Computed values

Compound	Symmetry	Method	Result
Sr4Mn4O11	Amm2	r2SCAN+U	enthalpy of formation -2.56 eV atom⁻¹
CrBaO2	Cmcm, orthorhombic	r2SCAN+U	volumetric mass density 5.48 g/cm³
vacancy-ordered double perovskite HfCs2I6	-	DFT (r2SCAN)	clamped-ion dielectric permittivity ε(∞) 4.04
Bi2Te3	C2/m, monoclinic	r2SCAN+rVV10	mass fraction released as Te in the first step 23.9 %